DFT-r2SCAN predicts that CsSmO2 (P63/mmc) (at 600 K) has a lattice thermal conductivity κ_L in the a direction of 3.3 W/(m K), a lattice thermal conductivity along the b axis of 3.3 W/(m K) and a lattice thermal conductivity along the c axis of 2.0 W/(m K).
DFT-r2SCAN gives pyrochlore Tm2Ru2O7 (at T = 300 K) a lattice thermal conductivity (k_L) of 4.4 W/(m K), a lattice thermal conductivity κ_l in the absence of isotopic disorder of 4.4 W/(m K), a phonon thermal conductivity κ_ph in grains of size 100 nm of 2.7 W/(m K), a lattice thermal diffusivity of 1.6 mm²/s, a C_V of 2.77 MJ/(m³ K) and an anharmonic phonon linewidth as a percentage of phonon frequency (weighted by heat capacity) of 3.4.
r2SCAN+rVV10 gives beta-ZrNBr (at T = 600 K) a lattice thermal conductivity (k_L) of 6.3 W/(m K), a lattice thermal conductivity κ_l in the absence of isotopic disorder of 6.4 W/(m K), a phonon thermal conductivity κ_ph in grains of size 100 nm of 4.8 W/(m K), a lattice thermal diffusivity of 3.0 mm²/s, a C_V of 2.09 MJ/(m³ K) and an anharmonic phonon linewidth as a percentage of phonon frequency (weighted by heat capacity) of 2.3.
DFT-r2SCAN predicts that CaMgSnO4 (Imma) (at T = 600 K) has a lattice thermal conductivity κ_L in the a direction of 3.3 W/(m K), a lattice thermal conductivity along the b axis of 5.3 W/(m K) and a lattice thermal conductivity along the c axis of 3.4 W/(m K).
As measured, CaF2 (Fm-3m) has a thermal conductivity of 9.7 W/(m K) and a thermal conductivity of 10 W/(m K) (300 K). DFT-r2SCAN gives CaF2 (P42/mnm) (at T = 300 K) a lattice thermal conductivity κ_L in the a direction of 6.2 W/(m K), a lattice thermal conductivity along the b axis of 6.2 W/(m K) and a lattice thermal conductivity along the c axis of 9.6 W/(m K).
r2SCAN+rVV10 gives BaCa5Te6 (C2/m) (at 600 K) a lattice thermal conductivity κ_L in the a direction of 2.2 W/(m K), a lattice thermal conductivity along the b axis of 2.0 W/(m K) and a lattice thermal conductivity along the c axis of 2.3 W/(m K).
DFT-r2SCAN predicts that Sr2ZnPN (P21/m) (at T = 600 K) has a lattice thermal conductivity κ_L in the a direction of 1.9 W/(m K), a lattice thermal conductivity along the b axis of 2.9 W/(m K) and a lattice thermal conductivity along the c axis of 1.6 W/(m K).
r2SCAN+U predicts that CuMn2CrO6 (P1) (at T = 600 K) has a lattice thermal conductivity κ_L in the a direction of 6.0 W/(m K), a lattice thermal conductivity along the b axis of 5.9 W/(m K) and a lattice thermal conductivity along the c axis of 6.0 W/(m K).
r2SCAN+rVV10 predicts that RbYTe2 (P63/mmc) (at T = 600 K) has a lattice thermal conductivity κ_L in the a direction of 1.5 W/(m K), a lattice thermal conductivity along the b axis of 1.5 W/(m K) and a lattice thermal conductivity along the c axis of 0.98 W/(m K).
r2SCAN+rVV10 predicts that RhTe6Br3 (R-3c) (at T = 300 K) has a lattice thermal conductivity κ_L in the a direction of 0.51 W/(m K), a lattice thermal conductivity along the b axis of 0.51 W/(m K) and a lattice thermal conductivity along the c axis of 2.1 W/(m K).
DFT-r2SCAN gives BiRh3O6 (Cmmm) (at 300 K) (remark: metallic, and in good metals electrons carry most of the heat; the lattice part leaves out scattering by electrons, so may be too high) a lattice thermal conductivity (k_L) of 19 W/(m K), a lattice thermal conductivity κ_l in the absence of isotopic disorder of 19 W/(m K), a phonon thermal conductivity κ_ph in grains of size 100 nm of 9.1 W/(m K), a lattice thermal diffusivity of 7.1 mm²/s, a C_V of 2.66 MJ/(m³ K) and an anharmonic phonon linewidth as a percentage of phonon frequency (weighted by heat capacity) of 1.1.
DFT-r2SCAN predicts that Mg2GaSbO6 (R3) (at T = 300 K) has a lattice thermal conductivity κ_L in the a direction of 12 W/(m K), a lattice thermal conductivity along the b axis of 12 W/(m K) and a lattice thermal conductivity along the c axis of 14 W/(m K).
DFT-r2SCAN gives Ca2TeF2 (I4/mmm) (at T = 600 K) a lattice thermal conductivity (k_L) of 1.9 W/(m K), a lattice thermal conductivity κ_l in the absence of isotopic disorder of 1.9 W/(m K), a phonon thermal conductivity κ_ph in grains of size 100 nm of 1.6 W/(m K), a lattice thermal diffusivity of 0.93 mm²/s, a C_V of 2.08 MJ/(m³ K) and an anharmonic phonon linewidth as a percentage of phonon frequency (weighted by heat capacity) of 6.1.
r2SCAN+rVV10 predicts that Mg2Sn2As3P (C2) (at T = 300 K) has a lattice thermal conductivity κ_L in the a direction of 13 W/(m K), a lattice thermal conductivity along the b axis of 12 W/(m K) and a lattice thermal conductivity along the c axis of 11 W/(m K).
r2SCAN+rVV10 predicts that vacancy-ordered double perovskite Rb2PdCl6 (Fm-3m) (at 300 K) has a lattice thermal conductivity (k_L) of 0.97 W/(m K), a lattice thermal conductivity κ_l in the absence of isotopic disorder of 0.98 W/(m K), a phonon thermal conductivity κ_ph in grains of size 100 nm of 0.85 W/(m K), a lattice thermal diffusivity of 0.65 mm²/s, a C_V of 1.50 MJ/(m³ K) and an anharmonic phonon linewidth as a percentage of phonon frequency (weighted by heat capacity) of 5.3.
r2SCAN+rVV10 predicts that InAl3Te4 (P63mc) (at 600 K) has a lattice thermal conductivity κ_L in the a direction of 6.0 W/(m K), a lattice thermal conductivity along the b axis of 6.0 W/(m K) and a lattice thermal conductivity along the c axis of 0.27 W/(m K).